{"formula": "Mo6V3Ta", "sg": "#2", "xc": "r²SCAN", "energy above the convex hull [meV per atom]": 58, "energy of cohesion [eV atom⁻¹]": 5.67, "density of states at the Fermi level [per eV per atom]": 0.60, "unrenormalised electronic heat capacity coefficient [mJ/(mol K²)]": 14.2, "volumetric mass density [g cm⁻³]": 9.99, "spin-orbit-corrected formation energy per atom [eV atom⁻¹]": -0.095}
{"formula": "Ga3PtMg3Si2", "sg": "#189", "xc": "r²SCAN", "energy above the convex hull [meV per atom]": 23, "energy of cohesion [eV atom⁻¹]": 3.53, "density of states at the Fermi level [per eV per atom]": 0.17, "unrenormalised electronic heat capacity coefficient [mJ/(mol K²)]": 3.60, "volumetric mass density [g cm⁻³]": 5.76, "spin-orbit-corrected formation energy per atom [eV atom⁻¹]": -0.338}
{"formula": "ZrS2", "sg": "R-3m", "xc": "r2SCAN+rVV10", "C_V,m at 50 K [J/(mol K)]": 13.8, "C_V,m at 100 K [J/(mol K)]": 36.3, "C_V,m at 200 K [J/(mol K)]": 60.0, "C_V,m at 298 K [J/(mol K)]": 67.5, "C_V,m at 600 K [J/(mol K)]": 72.9, "C_V,m at 1000 K [J/(mol K)]": 74.1, "observed": "ZrS2 (P-3m1): heat capacity 68.8 J/(mol K) (298 K)"}
{"formula": "a-SiAlON (32.4 at.% Si, 9.1 at.% Al, 18.7 at.% O and 39.8 at.% N)", "xc": "r2SCAN+rVV10", "remark": "a learned potential made the glass", "phonon entropy S_ph (T = 300 K) [k_B per atom]": 1.34, "vibrational zero-point energy [meV per atom]": 107}
{"formula": "PdPtTa2", "sg": "#65", "case": "biaxial ε_∥ = +1%, (001) plane", "xc": "PBEsol+DMFT", "γ [mJ/(mol K²)]": 6.624}
{"formula": "Sn2Pd5La2", "sg": "#123", "xc": "r²SCAN", "energy above the convex hull [meV per atom]": 79, "energy of cohesion [eV atom⁻¹]": 4.66, "density of states at the Fermi level [per eV per atom]": 0.47, "unrenormalised electronic heat capacity coefficient [mJ/(mol K²)]": 10.08, "volumetric mass density [g cm⁻³]": 9.09, "spin-orbit-corrected formation energy per atom [eV atom⁻¹]": -0.779}
{"formula": "Ni3Mg2Sc2", "sg": "#166", "xc": "r²SCAN", "energy above the convex hull [meV per atom]": 63, "energy of cohesion [eV atom⁻¹]": 3.92, "density of states at the Fermi level [per eV per atom]": 0.57, "unrenormalised electronic heat capacity coefficient [mJ/(mol K²)]": 9.31, "volumetric mass density [g cm⁻³]": 4.53}
{"formula": "PtIr3Zr2Si4", "sg": "#115", "xc": "r²SCAN", "energy above the convex hull [meV per atom]": 46, "energy of cohesion [eV atom⁻¹]": 6.70, "density of states at the Fermi level [per eV per atom]": 0.28, "unrenormalised electronic heat capacity coefficient [mJ/(mol K²)]": 6.7, "volumetric mass density [g cm⁻³]": 11.22, "spin-orbit-corrected formation energy per atom [eV atom⁻¹]": -0.974}
{"formula": "FeNaP", "sg": "#129", "xc": "PBEsol+DMFT", "γ [mJ/(mol K²)]": 3.696}
{"formula": "VTa9O25", "sg": "#82", "xc": "r²SCAN", "C_V,m at 50 K [J/(mol K)]": 102, "C_V,m at 100 K [J/(mol K)]": 284, "C_V,m at 200 K [J/(mol K)]": 528, "C_V,m at 298 K [J/(mol K)]": 654, "C_V,m at 600 K [J/(mol K)]": 798, "C_V,m at 1000 K [J/(mol K)]": 844}
{"formula": "Fe2PdAl2B2", "sg": "Cmmm", "case": "-1.6% biaxial strain in the (001) plane", "xc": "PBEsol+DMFT", "γ [mJ/(mol K²)]": 34.125}
{"formula": "IrCo5", "sg": "#123", "case": "biaxial ε_∥ = -1.5%, (001) plane", "xc": "PBEsol+DMFT", "γ [mJ/(mol K²)]": 62.82}
{"formula": "Nb2B", "sg": "R-3m", "xc": "PBEsol+DMFT", "γ [mJ/(mol K²)]": 9.099}
{"formula": "Sn5Li13", "sg": "#164", "xc": "r²SCAN", "energy above the convex hull [meV per atom]": 0.0, "energy of cohesion [eV atom⁻¹]": 2.48, "density of states at the Fermi level [per eV per atom]": 0.17, "unrenormalised electronic heat capacity coefficient [mJ/(mol K²)]": 7.2, "volumetric mass density [g cm⁻³]": 3.51, "spin-orbit-corrected formation energy per atom [eV atom⁻¹]": -0.441, "observed": "density 3.46 g/cm³"}
{"formula": "NiCo2Ir2ZnGa2", "sg": "P4mm", "xc": "PBEsol+DMFT", "γ [mJ/(mol K²)]": 51.016}
{"formula": "CoPt", "sg": "P-1", "xc": "PBEsol+DMFT", "γ [mJ/(mol K²)]": 35.56}
{"formula": "CaScBi", "sg": "P4/nmm", "xc": "r2SCAN+rVV10", "energy above the convex hull [meV per atom]": 38, "energy of cohesion [eV atom⁻¹]": 3.79, "density of states at the Fermi level [per eV per atom]": 0.69, "unrenormalised electronic heat capacity coefficient [mJ/(mol K²)]": 4.92, "volumetric mass density [g cm⁻³]": 5.74, "spin-orbit-corrected formation energy per atom [eV atom⁻¹]": -0.772}
{"formula": "VNb4Ta3Zr4N4", "sg": "#107", "xc": "PBEsol+DMFT", "γ [mJ/(mol K²)]": 24.10}
{"formula": "Mo4WTa", "sg": "#65", "xc": "PBEsol+DMFT", "γ [mJ/(mol K²)]": 7.410}
{"formula": "Bi6Au3Pt", "sg": "#14", "xc": "r2SCAN+rVV10", "energy above the convex hull [meV per atom]": 59, "energy of cohesion [eV atom⁻¹]": 3.31, "density of states at the Fermi level [per eV per atom]": 0.41, "unrenormalised electronic heat capacity coefficient [mJ/(mol K²)]": 9.6, "volumetric mass density [g cm⁻³]": 13.02, "spin-orbit-corrected formation energy per atom [eV atom⁻¹]": 0.040}
{"formula": "SnPbGe2", "sg": "P-4m2", "xc": "PET-OMAD-S (machine-learned potential)", "lowest optical phonon frequency at Γ (imaginary shown as negative) [cm⁻¹]": 20.81, "coefficient of linear expansion at 300 K averaged over the three principal axes [ppm/°C]": 3.304, "Grüneisen parameter at 300 K": 0.326, "heat capacity at 300 K under constant pressure [J/(mol K)]": 96.12, "entropy at 298.15 K [J/(mol K)]": 178.72}
{"formula": "Ni4YSb2", "sg": "#136", "case": "(100) facet, t_film = 11.1 Å", "xc": "PBEsol+DMFT", "γ [mJ/(mol K²)]": 21.875}
{"formula": "Zn2Rh4TiGe", "sg": "#123", "xc": "r²SCAN", "energy above the convex hull [meV per atom]": 0.0, "energy of cohesion [eV atom⁻¹]": 4.87, "density of states at the Fermi level [per eV per atom]": 0.26, "unrenormalised electronic heat capacity coefficient [mJ/(mol K²)]": 4.96, "volumetric mass density [g cm⁻³]": 10.12}
{"formula": "Be3Co5GeSi", "sg": "#160", "xc": "r2SCAN, harmonic", "high-to-low edge ratio of the lowest-lying vibrational band gap at the r2SCAN level (1 if no gap opens)": 1.18, "phonon zero-point energy computed with the r2SCAN functional [meV per atom]": 59.4, "vibrational entropy S_vib at 298 K (r2SCAN) [J/(mol K)]": 186, "harmonic ρc_v(298 K) from r2SCAN [MJ/(m³·K)]": 3.55}
{"formula": "Ti6Ni5Zn", "sg": "C2/m", "xc": "r²SCAN", "energy above the convex hull [meV per atom]": 47, "energy of cohesion [eV atom⁻¹]": 4.73, "density of states at the Fermi level [per eV per atom]": 0.74, "unrenormalised electronic heat capacity coefficient [mJ/(mol K²)]": 21.0, "volumetric mass density [g cm⁻³]": 6.53}
{"formula": "Pb3P4", "sg": "#215", "xc": "GGA-PBEsol", "lowest optical phonon frequency at Γ (imaginary shown as negative) [cm⁻¹]": 50.00, "coefficient of linear expansion at 300 K averaged over the three principal axes [ppm/°C]": -33.08, "Grüneisen parameter at 300 K": -1.373, "heat capacity at 300 K under constant pressure [J/(mol K)]": 171.64, "entropy at 298.15 K [J/(mol K)]": 283.85}
{"formula": "NiZr6P2", "sg": "#189", "xc": "r²SCAN", "energy above the convex hull [meV per atom]": 43, "energy of cohesion [eV atom⁻¹]": 5.94, "density of states at the Fermi level [per eV per atom]": 0.73, "unrenormalised electronic heat capacity coefficient [mJ/(mol K²)]": 15.48, "volumetric mass density [g cm⁻³]": 6.60}
{"formula": "FeMgY3", "sg": "#12", "xc": "r²SCAN", "energy above the convex hull [meV per atom]": 81, "energy of cohesion [eV atom⁻¹]": 3.72, "density of states at the Fermi level [per eV per atom]": 0.81, "unrenormalised electronic heat capacity coefficient [mJ/(mol K²)]": 9.50, "volumetric mass density [g cm⁻³]": 4.22}
{"formula": "Ni2ScP2", "sg": "#164", "xc": "PET-OMAD-S (machine-learned potential)", "lowest optical phonon frequency at Γ (imaginary shown as negative) [cm⁻¹]": 132.4, "coefficient of linear expansion at 300 K averaged over the three principal axes [ppm/°C]": 5.211, "Grüneisen parameter at 300 K": 0.827, "heat capacity at 300 K under constant pressure [J/(mol K)]": 109.30, "entropy at 298.15 K [J/(mol K)]": 123.25}
{"formula": "a-Te-Sb-Ge (39 at.% Sb and 8 at.% Ge, balance Te)", "xc": "r2SCAN+rVV10", "remark": "a learned potential made the glass", "phonon entropy S_ph (T = 300 K) [k_B per atom]": 5.98, "vibrational zero-point energy [meV per atom]": 17.5}
{"formula": "InPt3Mg2", "sg": "#164", "xc": "r²SCAN", "energy above the convex hull [meV per atom]": 42, "energy of cohesion [eV atom⁻¹]": 4.58, "density of states at the Fermi level [per eV per atom]": 0.37, "unrenormalised electronic heat capacity coefficient [mJ/(mol K²)]": 5.16, "volumetric mass density [g cm⁻³]": 12.72, "spin-orbit-corrected formation energy per atom [eV atom⁻¹]": -0.729}
{"formula": "MgV4AlC2", "sg": "P-6m2", "xc": "r²SCAN", "energy above the convex hull [meV per atom]": 70, "energy of cohesion [eV atom⁻¹]": 5.34, "density of states at the Fermi level [per eV per atom]": 0.60, "unrenormalised electronic heat capacity coefficient [mJ/(mol K²)]": 11.28, "volumetric mass density [g cm⁻³]": 4.63}